According to r²SCAN, CaCu5-type LaCu$_{5}$ has a unit cell volume of 93.30 Å³, a number of formula units Z of 1 and a volume per atom of 15.55 Å³. At the r²SCAN level, Ag$_{9}$Si$_{2}$O$_{8}$(NO$_{3}$) in P1, #1 shows a unit cell volume of 318.8 Å³ and a number of formula units Z of 1. According to r²SCAN, TlBiS2 in R3m has a volume of the conventional unit cell (hexagonal axes) of 331.2 Å³ and a number of atoms in the cell of 12. According to MS1, SnGe$_{2}$SiSe$_{8}$ in P2, #3 has a cell volume (12 atoms) of 365.1 Å³ and a volume per atom of 30.43 Å³. According to r²SCANh, Sr$_{2}$SnSiO$_{6}$ in Fm-3m, #225 has a unit cell volume of 452.0 Å³, a number of formula units Z of 4 and a volume per atom of 11.30 Å³. At the HSE level, YRh3Si2 in P6/mmm shows a unit cell volume of 94.25 Å³, a number of formula units Z of 1 and a volume per atom of 15.71 Å³. At the r²SCAN+rVV10 level, lead(II) oxide (PbO) in Ibam, #72 shows a unit cell volume of 616.6 Å³, a number of atoms in the cell of 32 and a volume per atom of 19.27 Å³. At the r²SCANh level, IrTa7Nb7ReO40 in P1 shows a conventional cell volume (56 atoms) of 982.8 Å³. According to r²SCAN, Ca4O3 in Pm-3m has a cell volume (7 atoms) of 115.1 Å³ and a volume per atom of 16.44 Å³. At the r²SCAN level, CaAcV$_{2}$O$_{6}$ in Pmc2$_{1}$, #26 shows a unit cell volume of 233.8 Å³, a number of atoms in the cell of 20 and a volume per atom of 11.69 Å³. According to LDA, CdAlSbS in R3m, #160 has a conventional cell volume (hexagonal axes) of 310.9 Å³ and a number of formula units Z of 3. At the PET-OMAD-S (machine-learned potential) level, Al$_{2}$Ga$_{2}$PAs$_{3}$ in Amm2, #38 shows a conventional cell volume of 354.6 Å³ and a number of formula units Z of 2.